Within r2SCAN+U, nickel(III) oxide [Pbcn] is found to have a total magnetic moment of 2.0 μB per formula unit.